Calculated properties

formula  space group  method  remark  result
LiTaO3  Amm2  r²SCAN  -  unit cell volume (10 atoms) 122.5 Å³
rhombohedral ScMg6  R-3m, no. 166  r²SCAN  -  cell volume V (hexagonal axes) 476.1 Å³; number of formula units Z 3
orthorhombic LaYCu2  Amm2, no. 38  SevenNet-0 (machine-learned potential)  -  cell volume 185.4 Å³; number of atoms in the cell 8
monoclinic VF4  P2_1/c, no. 14  r2SCAN+U  -  cell volume V 127.8 Å³; number of atoms in the cell 10; volume per atom 12.78 Å³
Be4CdS5  I-4m2  r²SCAN  -  volume of the conventional unit cell (Z = 2) 326.3 Å³
monoclinic MoO2F2  Cc, no. 9  r²SCAN  -  cell volume 916.8 Å³; number of formula units Z 12; volume per atom 15.28 Å³
tetragonal YNi2Si2  I4/mmm, no. 139  GGA-PBE  -  unit cell volume 150.6 Å³; number of formula units Z 2
tetragonal Ca6MgAl  I4/mmm, no. 139  r²SCAN  -  conventional cell volume 566.6 Å³; number of formula units Z 2; volume per atom 35.41 Å³
monoclinic MgRuAl11  C2/m, no. 12  r²SCAN  -  unit-cell volume (26 atoms) 427.4 Å³
monoclinic P2Se3  P2_1/c, no. 14  PET-OMat-S+D3(BJ) (machine-learned potential)  doubtful: it relaxed to a cell whose proportions differ from the given one's by over 8%  volume of the unit cell (Z = 4) 476.4 Å³; volume per atom 23.82 Å³
olivine-type MgAl2S4  -  PET-OMat-S+D3(BJ) (machine-learned potential)  -  unit cell volume (Z = 4) 525.2 Å³
spinel-type K2Hg(CN)4  -  MS2  -  cell volume V (88 atoms) 2130 Å³
Hf2GaN  P63/mmc  r²SCAN  -  cell volume (Z = 2) 123.0 Å³
CsCdI2Br  C2  GGA-PBEsol  -  volume of the unit cell (20 atoms) 751.0 Å³
tetragonal K2SnBrClI4  I4mm, no. 107  GGA-PBE  -  volume of the unit cell (18 atoms) 741.5 Å³; volume per atom 41.20 Å³
monoclinic Ti4Mn2Ag3O13  C2/m, no. 12  PBE+U  -  unit-cell volume (44 atoms) 525.4 Å³
monoclinic Li3Cr2Fe2O8  C2/m, no. 12  PBE+U  -  conventional cell volume (30 atoms) 297.6 Å³
tetragonal LuBiV2O8  I-4m2, no. 119  PET-OMAD-S (machine-learned potential)  -  conventional cell volume 324.4 Å³; number of formula units Z 2
monoclinic Cs5Co2O7  P2_1, no. 4  r2SCAN+U  -  conventional cell volume (Z = 2) 685.7 Å³
monoclinic Y4AsC2Se  P2/m, no. 10  r²SCAN  -  cell volume V (8 atoms) 161.5 Å³
orthorhombic Ti6NbSn  Amm2, no. 38  r²SCAN  -  unit cell volume (16 atoms) 285.0 Å³; volume per atom 17.81 Å³
rhombohedral LaAgZn2  R3m, no. 160  GGA-PBEsol  -  unit cell volume (hexagonal axes) 252.7 Å³; number of formula units Z 3
TiSnO4  Cmmm  r²SCAN  -  unit cell volume (12 atoms) 135.0 Å³
tetragonal NiCr2O4  -  r2SCAN+U  -  cell volume 289.0 Å³; number of atoms in the cell 28